Computed values

Co3ZrTi2 in P4/mmm, lattice parameters set to Hf2ZrCo3 values | PBEsol+DMFT | Sommerfeld coefficient γ 39.732 mJ/(mol K²)
RuV4S8 in P63/mmc | r²SCAN | convex hull distance ΔE_hull 82 meV per atom | cohesive energy per atom 4.77 eV/atom | total DOS at the Fermi energy 0.24 per eV per atom | unenhanced Sommerfeld coefficient γ 7.3 mJ/(mol K²) | crystallographic density Dx 4.51 g/cm3
MoBr4 in C2/m, +1.6% strain along [001], no Poisson relaxation | PBEsol+DMFT | Sommerfeld coefficient γ 24.715 mJ/(mol K²)
Co2Fr3Br8 in R-3m | r²SCAN+U+rVV10 | convex hull distance ΔE_hull 66 meV per atom | total DOS at the Fermi energy 0.66 per eV per atom | unenhanced Sommerfeld coefficient γ 20.2 mJ/(mol K²) | crystallographic density Dx 4.92 g/cm3 | DFT+SOC formation energy -1.222 eV/atom
ThSe3 in P21/m | r²SCAN+rVV10 | vibrational entropy S_vib at T = 50 K 26.4 J/(mol K) | vibrational entropy S_vib at T = 100 K 67.2 J/(mol K) | vibrational entropy S_vib at T = 200 K 125.6 J/(mol K) | vibrational entropy S_vib at T = 298 K 162.8 J/(mol K) | vibrational entropy S_vib at T = 600 K 231.2 J/(mol K) | vibrational entropy S_vib at T = 1000 K 282.0 J/(mol K)
RuFeCaGe2 in I-4m2 | PBEsol+DMFT | Sommerfeld coefficient γ 56.25 mJ/(mol K²)
AuCu2La2 in C2/m | r²SCAN | convex hull distance ΔE_hull 64 meV per atom | cohesive energy per atom 4.23 eV/atom | total DOS at the Fermi energy 0.75 per eV per atom | unenhanced Sommerfeld coefficient γ 8.80 mJ/(mol K²) | crystallographic density Dx 8.40 g/cm3 | DFT+SOC formation energy -0.428 eV/atom
Sn2NbTi3C2 in P3m1 | r²SCAN | convex hull distance ΔE_hull 0.0 meV per atom | cohesive energy per atom 6.00 eV/atom | total DOS at the Fermi energy 0.49 per eV per atom | unenhanced Sommerfeld coefficient γ 9.28 mJ/(mol K²) | crystallographic density Dx 6.86 g/cm3 | DFT+SOC formation energy -0.724 eV/atom
Ti3O4 in I4/mmm | r²SCAN, harmonic, at constant volume | harmonic vibrational heat capacity at 298 K calculated with r2SCAN 132.3 J/(mol K)
LiZnGe in P-6m2 | r²SCAN | convex hull distance ΔE_hull 0.0 meV per atom | cohesive energy per atom 2.58 eV/atom | total DOS at the Fermi energy 0.16 per eV per atom | unenhanced Sommerfeld coefficient γ 1.11 mJ/(mol K²) | crystallographic density Dx 4.99 g/cm3
PbPdCe in P-62m | r²SCAN | convex hull distance ΔE_hull 0.0 meV per atom | cohesive energy per atom 4.42 eV/atom | total DOS at the Fermi energy 0.37 per eV per atom | unenhanced Sommerfeld coefficient γ 2.64 mJ/(mol K²) | crystallographic density Dx 10.29 g/cm3
Sc5Rh3 in P63/mcm | r²SCAN | convex hull distance ΔE_hull 42 meV per atom | cohesive energy per atom 5.34 eV/atom | total DOS at the Fermi energy 0.95 per eV per atom | unenhanced Sommerfeld coefficient γ 17.92 mJ/(mol K²) | crystallographic density Dx 5.89 g/cm3
Ta2ThO7 in C2/m | r²SCAN | constant-volume heat capacity (Cv, 50 K) 34 J/(mol K) | constant-volume heat capacity (Cv, 100 K) 82 J/(mol K) | constant-volume heat capacity (Cv, 200 K) 151 J/(mol K) | constant-volume heat capacity (Cv, 298 K) 189 J/(mol K) | constant-volume heat capacity (Cv, 600 K) 230 J/(mol K) | constant-volume heat capacity (Cv, 1000 K) 242 J/(mol K)
TiAgB in P-3m1 | r²SCAN | convex hull distance ΔE_hull 77 meV per atom | cohesive energy per atom 5.10 eV/atom | total DOS at the Fermi energy 0.44 per eV per atom | unenhanced Sommerfeld coefficient γ 3.12 mJ/(mol K²) | crystallographic density Dx 7.02 g/cm3
Al2PdMg in Cmcm | r²SCAN | convex hull distance ΔE_hull 5 meV per atom | cohesive energy per atom 3.79 eV/atom | total DOS at the Fermi energy 0.28 per eV per atom | unenhanced Sommerfeld coefficient γ 2.64 mJ/(mol K²) | crystallographic density Dx 4.48 g/cm3
ScAgBaSe3 in P2_1/m | r²SCAN+rVV10 | vibrational entropy S_vib at T = 50 K 35.4 J/(mol K) | vibrational entropy S_vib at T = 100 K 96.6 J/(mol K) | vibrational entropy S_vib at T = 200 K 184.8 J/(mol K) | vibrational entropy S_vib at T = 298 K 241.2 J/(mol K) | vibrational entropy S_vib at T = 600 K 343.8 J/(mol K) | vibrational entropy S_vib at T = 1000 K 420.0 J/(mol K)
Tl3TeS3 in C2/m | r²SCAN+rVV10 | convex hull distance ΔE_hull 74 meV per atom | cohesive energy per atom 2.93 eV/atom | total DOS at the Fermi energy 0.08 per eV per atom | unenhanced Sommerfeld coefficient γ 1.33 mJ/(mol K²) | crystallographic density Dx 6.71 g/cm3 | DFT+SOC formation energy -0.195 eV/atom
GaAg3Mg2 in P2/m | r²SCAN | convex hull distance ΔE_hull 23 meV per atom | cohesive energy per atom 2.61 eV/atom | total DOS at the Fermi energy 0.26 per eV per atom | unenhanced Sommerfeld coefficient γ 3.66 mJ/(mol K²) | crystallographic density Dx 7.00 g/cm3
Zn3Au4Mg2 in C2/m | r²SCAN | convex hull distance ΔE_hull 38 meV per atom | cohesive energy per atom 2.75 eV/atom | total DOS at the Fermi energy 0.25 per eV per atom | unenhanced Sommerfeld coefficient γ 5.31 mJ/(mol K²) | crystallographic density Dx 11.67 g/cm3 | DFT+SOC formation energy -0.367 eV/atom
Cs3Pu2Br7 in Cmmm | r²SCAN+rVV10 | convex hull distance ΔE_hull 55 meV per atom | cohesive energy per atom 3.57 eV/atom | total DOS at the Fermi energy 0.11 per eV per atom | unenhanced Sommerfeld coefficient γ 3.1 mJ/(mol K²) | crystallographic density Dx 5.04 g/cm3 | DFT+SOC formation energy -1.838 eV/atom
BeAg2SiSe4 in I-4 | r²SCAN+rVV10, harmonic | highest r2SCAN phonon frequency 502 cm⁻¹ | S_vib(298 K, r2SCAN) 284.8 J/(mol K) | largest imaginary phonon frequency (r2SCAN, given as negative, 0 if none) 0 cm⁻¹ | one-dimensional root-mean-square displacement of silver at 0 K from r2SCAN 0.0543 Å | r2SCAN Ag-projected mean phonon frequency ⟨ω⟩ 75 cm⁻¹ | force constant averaged over Ag atoms (DFT, r2SCAN with dispersion) 51 N/m
Tm2Si2O7 in C2/m | r²SCAN | constant-volume heat capacity (Cv, 50 K) 30 J/(mol K) | constant-volume heat capacity (Cv, 100 K) 77 J/(mol K) | constant-volume heat capacity (Cv, 200 K) 145 J/(mol K) | constant-volume heat capacity (Cv, 298 K) 187 J/(mol K) | constant-volume heat capacity (Cv, 600 K) 242 J/(mol K) | constant-volume heat capacity (Cv, 1000 K) 262 J/(mol K)
ZnSrPF in P4/nmm | r²SCAN | vibrational entropy S_vib at T = 50 K 10.8 J/(mol K) | vibrational entropy S_vib at T = 100 K 37.6 J/(mol K) | vibrational entropy S_vib at T = 200 K 87.2 J/(mol K) | vibrational entropy S_vib at T = 298 K 122.4 J/(mol K) | vibrational entropy S_vib at T = 600 K 188.8 J/(mol K) | vibrational entropy S_vib at T = 1000 K 239.2 J/(mol K)
lithium niobate-type MgGeO3 | r²SCAN, harmonic | r2SCAN ratio of the top to the bottom of the first phonon gap (1 if gapless) 1.07 | zero-point energy (ZPE) calculated with r2SCAN 78.4 meV per atom | S_vib(298 K, r2SCAN) 69.5 J/(mol K); vs lab value: MgGeO3 (phase not stated): standard entropy = 70.5 J/(mol K) (298 K)
IrSr2 in Fm-3m | PET-OMAD-S (machine-learned potential) | minimum optical phonon frequency ω_min at the Γ point (imaginary modes negative) 104.7 cm⁻¹ | direction-averaged CLTE at room temperature 16.02 ppm/°C | Grüneisen parameter at room temperature 1.544 | constant-pressure heat capacity at room temperature 75.09 J/(mol K) | entropy at 298.15 K 141.96 J/(mol K)
InMn5Ti6 in Immm | r²SCAN | convex hull distance ΔE_hull 51 meV per atom | cohesive energy per atom 4.01 eV/atom | total DOS at the Fermi energy 0.94 per eV per atom | unenhanced Sommerfeld coefficient γ 26.5 mJ/(mol K²) | crystallographic density Dx 6.01 g/cm3
HfTiMo in Amm2 | r²SCAN | convex hull distance ΔE_hull 51 meV per atom | cohesive energy per atom 5.60 eV/atom | total DOS at the Fermi energy 1.20 per eV per atom | unenhanced Sommerfeld coefficient γ 8.49 mJ/(mol K²) | crystallographic density Dx 9.80 g/cm3 | DFT+SOC formation energy -0.044 eV/atom
NiTa4Si in I422 | a learned potential, harmonic, at constant volume, without any electrons' part, on a structure that the potential relaxed and DFT didn't | harmonic heat capacity at 298 K by a learned potential 138.0 J/(mol K)
AlDyGe in Cmcm | r²SCAN | convex hull distance ΔE_hull 0.0 meV per atom | total DOS at the Fermi energy 0.26 per eV per atom | unenhanced Sommerfeld coefficient γ 1.80 mJ/(mol K²) | crystallographic density Dx 7.22 g/cm3
PtPdRhZr in Pmmm | r²SCAN | convex hull distance ΔE_hull 18 meV per atom | cohesive energy per atom 6.14 eV/atom | total DOS at the Fermi energy 0.82 per eV per atom | unenhanced Sommerfeld coefficient γ 7.72 mJ/(mol K²) | crystallographic density Dx 13.05 g/cm3 | DFT+SOC formation energy -0.905 eV/atom
amorphous Pb36Zr34Al30 oxide | r²SCAN+rVV10 (remark: a learned potential made the glass) | vibrational entropy S_vib at room temperature 2.71 k_B per atom | vibrational zero-point energy 65.5 meV per atom
Pu4LiF10 in P-1 | r²SCAN+U | convex hull distance ΔE_hull 109 meV per atom | total DOS at the Fermi energy 0.75 per eV per atom | unenhanced Sommerfeld coefficient γ 26.4 mJ/(mol K²) | crystallographic density Dx 8.19 g/cm3 | Fermi-level DOS including spin-orbit effects 0.86 per eV per atom